DFT results

crystal; symmetry; functional; remark; total magnetic moment per formula unit [μB]
arsenic dioxide; C2/c; r2SCAN meta-GGA; -; 0.00
YAlH6; R-3m; r2SCAN+rVV10; -; 0.00
TiMg; P4/mmm; r2SCAN+rVV10; another spin order may be lower; 1.18
perovskite sodium magnesium hydride; -; r2SCAN meta-GGA; -; 0.00
BaYCuTe3; Cmcm; r2SCAN meta-GGA; -; 0.00
PbMg7Cd8Te8Se8; P1; HSEsol; -; 0.00
RbPbVBr6; C2; r2SCAN+U+rVV10; -; 2.00
Li4CdP2; P3m1; r2SCAN+rVV10; -; 0.00
FeAsS4; C2/m; r2SCAN meta-GGA; not the ground state; 1.00
KGe2Br5; I4/mcm; r2SCAN+rVV10; -; 0.00
NiGeRuO5; P-1; r2SCAN+U; -; 2.0
Re4IrC; Pmm2; r2SCAN meta-GGA; -; 0.00
Sc9S2; Cmc21; r2SCAN meta-GGA; -; 0.00
TiNiPtGa; I-4m2; r2SCAN meta-GGA; -; 1.02
Pt2GeSi; P21/m; DFT (PBEsol); -; 0.00
Ba3Gd(BO3)3; R-3; r2SCAN meta-GGA; -; 7.00